First-principles data

With r2SCAN+U shifted to the HSE06 gap, we obtain for CsCoHP3O10 (C2) a direct absorption onset at α = 1 μm⁻¹ of 2.98 eV, a calculated absorption threshold measured from the band-gap energy of 0.02 eV, a direct absorption onset at α = 10 μm⁻¹ of 3.32 eV, an absorption coefficient at 589 nm from direct transitions of 0.00 per μm and an ideal solar cell efficiency for a 0.5 μm thick absorber with direct absorption only of 4.7 %.

With r2SCAN shifted to the HSE06 gap, we obtain for NaMg2V3O10 (P-1) a direct absorption onset at α = 1 μm⁻¹ of 4.53 eV, a calculated absorption threshold measured from the band-gap energy of 0.09 eV, a direct absorption onset at α = 10 μm⁻¹ of 4.84 eV, an absorption coefficient at 589 nm from direct transitions of 0.00 per μm and an ideal solar cell efficiency for a 0.5 μm thick absorber with direct absorption only of 0.0 %.

With r2SCAN shifted to the HSE06 gap, we obtain for RbLiCrO4 (P31c) a direct absorption onset at α = 1 μm⁻¹ of 4.50 eV, a calculated absorption threshold measured from the band-gap energy of 0.06 eV, a direct absorption onset at α = 10 μm⁻¹ of 4.51 eV, an absorption coefficient at 589 nm from direct transitions of 0.00 per μm and an ideal solar cell efficiency for a 0.5 μm thick absorber with direct absorption only of 0.0 %.

Calculations on RbZnPuF6 (Imma) with r2SCAN shifted to the HSE06 gap yield a direct absorption onset at α = 1 μm⁻¹ of 3.95 eV, a calculated absorption threshold measured from the band-gap energy of 0.01 eV, an absorption coefficient at 589 nm from direct transitions of 0.00 per μm and an ideal solar cell efficiency for a 0.5 μm thick absorber with direct absorption only of 0.0 %.

Calculations on K4Mo3O7(O2)4·2H2O (P-1) with r2SCAN shifted to the HSE06 gap yield a direct absorption onset at α = 1 μm⁻¹ of 4.09 eV, a calculated absorption threshold measured from the band-gap energy of 0.05 eV, a direct absorption onset at α = 10 μm⁻¹ of 4.25 eV, an absorption coefficient at 589 nm from direct transitions of 0.00 per μm and an ideal solar cell efficiency for a 0.5 μm thick absorber with direct absorption only of 0.0 %.

With r2SCAN shifted to the HSE06 gap, we obtain for KB3SeO7 (P21/c) a direct absorption onset at α = 1 μm⁻¹ of 6.16 eV, a calculated absorption threshold measured from the band-gap energy of 0.13 eV, a direct absorption onset at α = 10 μm⁻¹ of 6.25 eV, an absorption coefficient at 589 nm from direct transitions of 0.00 per μm and an ideal solar cell efficiency for a 0.5 μm thick absorber with direct absorption only of 0.0 %.

With r2SCAN+rVV10 shifted to the HSE06 gap, we obtain for TbFe(CN)6·4H2O (Cmcm) (remark: 4f levels left out) a direct absorption onset at α = 1 μm⁻¹ of 3.10 eV, a calculated absorption threshold measured from the band-gap energy of 0.21 eV, a direct absorption onset at α = 10 μm⁻¹ of 4.63 eV, an absorption coefficient at 589 nm from direct transitions of 0.00 per μm and an ideal solar cell efficiency for a 0.5 μm thick absorber with direct absorption only of 1.6 %.

Calculations on Ca2MgMoN4 (Pmn21) with r2SCAN shifted to the HSE06 gap yield a direct absorption onset at α = 1 μm⁻¹ of 3.76 eV, a calculated absorption threshold measured from the band-gap energy of 0.17 eV, a direct absorption onset at α = 10 μm⁻¹ of 4.18 eV, an absorption coefficient at 589 nm from direct transitions of 0.00 per μm and an ideal solar cell efficiency for a 0.5 μm thick absorber with direct absorption only of 0.4 %.

With r2SCAN+rVV10 shifted to the HSE06 gap, we obtain for Cs2Cu2HfSe4 (C222) a direct absorption onset at α = 1 μm⁻¹ of 3.05 eV, a calculated absorption threshold measured from the band-gap energy of 0.36 eV, a direct absorption onset at α = 10 μm⁻¹ of 3.81 eV, an absorption coefficient at 589 nm from direct transitions of 0.00 per μm and an ideal solar cell efficiency for a 0.5 μm thick absorber with direct absorption only of 3.5 %.

Calculations on CsAg2CuS2 (C2/m) with r2SCAN+rVV10 shifted to the HSE06 gap yield a direct absorption onset at α = 1 μm⁻¹ of 3.16 eV, a calculated absorption threshold measured from the band-gap energy of 0.52 eV, a direct absorption onset at α = 10 μm⁻¹ of 3.35 eV, an absorption coefficient at 589 nm from direct transitions of 0.00 per μm and an ideal solar cell efficiency for a 0.5 μm thick absorber with direct absorption only of 2.4 %.

With r2SCAN+rVV10 shifted to the HSE06 gap, we obtain for KLiBaCl4 (P21/m) a direct absorption onset at α = 1 μm⁻¹ of 6.75 eV, a calculated absorption threshold measured from the band-gap energy of 0.35 eV, a direct absorption onset at α = 10 μm⁻¹ of 7.37 eV, an absorption coefficient at 589 nm from direct transitions of 0.00 per μm and an ideal solar cell efficiency for a 0.5 μm thick absorber with direct absorption only of 0.0 %.

With r2SCAN shifted to the HSE06 gap, we obtain for KMgH2F (P4/mmm) a direct absorption onset at α = 1 μm⁻¹ of 5.68 eV, a calculated absorption threshold measured from the band-gap energy of 1.42 eV, a direct absorption onset at α = 10 μm⁻¹ of 6.13 eV, an absorption coefficient at 589 nm from direct transitions of 0.00 per μm and an ideal solar cell efficiency for a 0.5 μm thick absorber with direct absorption only of 0.0 %.

With r2SCAN shifted to the HSE06 gap, we obtain for CaTaAsO6 (P-31c) a direct absorption onset at α = 1 μm⁻¹ of 5.10 eV, a calculated absorption threshold measured from the band-gap energy of 0.53 eV, a direct absorption onset at α = 10 μm⁻¹ of 5.48 eV, an absorption coefficient at 589 nm from direct transitions of 0.00 per μm and an ideal solar cell efficiency for a 0.5 μm thick absorber with direct absorption only of 0.0 %.

With r2SCAN shifted to the HSE06 gap, we obtain for Zn2GaAsO6 (C2/c) a direct absorption onset at α = 1 μm⁻¹ of 4.01 eV, a calculated absorption threshold measured from the band-gap energy of 0.09 eV, a direct absorption onset at α = 10 μm⁻¹ of 4.89 eV, an absorption coefficient at 589 nm from direct transitions of 0.00 per μm and an ideal solar cell efficiency for a 0.5 μm thick absorber with direct absorption only of 0.0 %.

With r2SCAN+U shifted to the HSE06 gap, we obtain for Zn2Fe(PO4)2 (P-1) a direct absorption onset at α = 1 μm⁻¹ of 5.81 eV, a calculated absorption threshold measured from the band-gap energy of 2.19 eV, a direct absorption onset at α = 10 μm⁻¹ of 6.61 eV, an absorption coefficient at 589 nm from direct transitions of 0.00 per μm and an ideal solar cell efficiency for a 0.5 μm thick absorber with direct absorption only of 0.0 %.

Calculations on Cs3LiP2O7 (C2221) with r2SCAN shifted to the HSE06 gap yield a direct absorption onset at α = 1 μm⁻¹ of 7.17 eV, a calculated absorption threshold measured from the band-gap energy of 0.69 eV, a direct absorption onset at α = 10 μm⁻¹ of 8.07 eV, an absorption coefficient at 589 nm from direct transitions of 0.00 per μm and an ideal solar cell efficiency for a 0.5 μm thick absorber with direct absorption only of 0.0 %.

Calculations on TlZrTaO6 (P42nm) with r2SCAN shifted to the HSE06 gap yield a direct absorption onset at α = 1 μm⁻¹ of 3.93 eV, a calculated absorption threshold measured from the band-gap energy of 0.60 eV, a direct absorption onset at α = 10 μm⁻¹ of 4.60 eV, an absorption coefficient at 589 nm from direct transitions of 0.00 per μm and an ideal solar cell efficiency for a 0.5 μm thick absorber with direct absorption only of 0.2 %.

Calculations on Cs5ScO4 (Pmmn) with r2SCAN+rVV10 shifted to the HSE06 gap yield a direct absorption onset at α = 1 μm⁻¹ of 3.98 eV, a calculated absorption threshold measured from the band-gap energy of 1.04 eV, a direct absorption onset at α = 10 μm⁻¹ of 4.70 eV, an absorption coefficient at 589 nm from direct transitions of 0.00 per μm and an ideal solar cell efficiency for a 0.5 μm thick absorber with direct absorption only of 0.3 %.

Calculations on Rb2NaUBr6 (P21/c) with r2SCAN+U shifted to the HSE06 gap yield a direct absorption onset at α = 1 μm⁻¹ of 3.15 eV, a calculated absorption threshold measured from the band-gap energy of 0.04 eV, a direct absorption onset at α = 10 μm⁻¹ of 3.30 eV, an absorption coefficient at 589 nm from direct transitions of 0.00 per μm and an ideal solar cell efficiency for a 0.5 μm thick absorber with direct absorption only of 2.3 %.

Calculations on FeTeBr7 (P1) with r2SCAN+U+rVV10 shifted to the HSE06 gap yield a direct absorption onset at α = 1 μm⁻¹ of 2.80 eV, a calculated absorption threshold measured from the band-gap energy of 0.07 eV, a direct absorption onset at α = 10 μm⁻¹ of 2.97 eV, an absorption coefficient at 589 nm from direct transitions of 0.00 per μm and an ideal solar cell efficiency for a 0.5 μm thick absorber with direct absorption only of 7.0 %.

With r2SCAN shifted to the HSE06 gap, we obtain for SiPN3 (Cc) a direct absorption onset at α = 1 μm⁻¹ of 5.58 eV, a calculated absorption threshold measured from the band-gap energy of 0.18 eV, a direct absorption onset at α = 10 μm⁻¹ of 6.43 eV, an absorption coefficient at 589 nm from direct transitions of 0.00 per μm and an ideal solar cell efficiency for a 0.5 μm thick absorber with direct absorption only of 0.0 %.

Calculations on Ag3InF6 (R-3c) with r2SCAN shifted to the HSE06 gap yield a direct absorption onset at α = 1 μm⁻¹ of 3.41 eV, a calculated absorption threshold measured from the band-gap energy of 0.56 eV, a direct absorption onset at α = 10 μm⁻¹ of 6.21 eV, an absorption coefficient at 589 nm from direct transitions of 0.00 per μm and an ideal solar cell efficiency for a 0.5 μm thick absorber with direct absorption only of 2.4 %.

With r2SCAN shifted to the HSE06 gap, we obtain for Gd(TeO3)F (P21/m) a direct absorption onset at α = 1 μm⁻¹ of 4.60 eV, a calculated absorption threshold measured from the band-gap energy of 0.12 eV, a direct absorption onset at α = 10 μm⁻¹ of 5.46 eV, an absorption coefficient at 589 nm from direct transitions of 0.00 per μm and an ideal solar cell efficiency for a 0.5 μm thick absorber with direct absorption only of 0.0 %.

Calculations on MgFeAlO4 (P4122) with r2SCAN+U shifted to the HSE06 gap yield a direct absorption onset at α = 1 μm⁻¹ of 3.69 eV, a calculated absorption threshold measured from the band-gap energy of 0.25 eV, a direct absorption onset at α = 10 μm⁻¹ of 4.64 eV, an absorption coefficient at 589 nm from direct transitions of 0.00 per μm and an ideal solar cell efficiency for a 0.5 μm thick absorber with direct absorption only of 0.5 %.

With r2SCAN shifted to the HSE06 gap, we obtain for sodium yttrium pyrophosphate (P21) a direct absorption onset at α = 1 μm⁻¹ of 8.04 eV, a calculated absorption threshold measured from the band-gap energy of 0.76 eV, a direct absorption onset at α = 10 μm⁻¹ of 8.26 eV, an absorption coefficient at 589 nm from direct transitions of 0.00 per μm and an ideal solar cell efficiency for a 0.5 μm thick absorber with direct absorption only of 0.0 %.

Calculations on PaBrCl3 (C2/m) with r2SCAN+rVV10 shifted to the HSE06 gap yield a direct absorption onset at α = 1 μm⁻¹ of 3.40 eV, a calculated absorption threshold measured from the band-gap energy of 0.36 eV, a direct absorption onset at α = 10 μm⁻¹ of 5.28 eV, an absorption coefficient at 589 nm from direct transitions of 0.00 per μm and an ideal solar cell efficiency for a 0.5 μm thick absorber with direct absorption only of 1.5 %.

With r2SCAN+rVV10 shifted to the HSE06 gap, we obtain for C18H42B20 (P-1) a direct absorption onset at α = 1 μm⁻¹ of 5.73 eV, a calculated absorption threshold measured from the band-gap energy of 0.01 eV, a direct absorption onset at α = 10 μm⁻¹ of 5.73 eV, an absorption coefficient at 589 nm from direct transitions of 0.00 per μm and an ideal solar cell efficiency for a 0.5 μm thick absorber with direct absorption only of 0.0 %.

With r2SCAN+rVV10 shifted to the HSE06 gap, we obtain for Sr4N2AtBr (R-3m) a direct absorption onset at α = 1 μm⁻¹ of 2.79 eV, a calculated absorption threshold measured from the band-gap energy of 0.11 eV, a direct absorption onset at α = 10 μm⁻¹ of 3.43 eV, an absorption coefficient at 589 nm from direct transitions of 0.00 per μm and an ideal solar cell efficiency for a 0.5 μm thick absorber with direct absorption only of 7.0 %.

Calculations on Y3ScO6 (R-3) with r2SCAN shifted to the HSE06 gap yield a direct absorption onset at α = 1 μm⁻¹ of 6.28 eV, a calculated absorption threshold measured from the band-gap energy of 0.07 eV, a direct absorption onset at α = 10 μm⁻¹ of 6.60 eV, an absorption coefficient at 589 nm from direct transitions of 0.00 per μm and an ideal solar cell efficiency for a 0.5 μm thick absorber with direct absorption only of 0.0 %.

With r2SCAN+rVV10 shifted to the HSE06 gap, we obtain for K3GdAs2S8 (C2/c) a direct absorption onset at α = 1 μm⁻¹ of 3.16 eV, a calculated absorption threshold measured from the band-gap energy of 0.41 eV, a direct absorption onset at α = 10 μm⁻¹ of 3.59 eV, an absorption coefficient at 589 nm from direct transitions of 0.00 per μm and an ideal solar cell efficiency for a 0.5 μm thick absorber with direct absorption only of 2.9 %.

Calculations on Ra2Mn2OSe2F2 (I4/mmm) with r2SCAN shifted to the HSE06 gap yield a direct absorption onset at α = 1 μm⁻¹ of 3.20 eV, a calculated absorption threshold measured from the band-gap energy of 0.59 eV, a direct absorption onset at α = 10 μm⁻¹ of 4.03 eV, an absorption coefficient at 589 nm from direct transitions of 0.00 per μm and an ideal solar cell efficiency for a 0.5 μm thick absorber with direct absorption only of 2.3 %.

Calculations on Na2AmF6 (P-1) with r2SCAN shifted to the HSE06 gap yield a direct absorption onset at α = 1 μm⁻¹ of 3.23 eV, a calculated absorption threshold measured from the band-gap energy of 0.00 eV, a direct absorption onset at α = 10 μm⁻¹ of 5.09 eV, an absorption coefficient at 589 nm from direct transitions of 0.00 per μm and an ideal solar cell efficiency for a 0.5 μm thick absorber with direct absorption only of 2.4 %.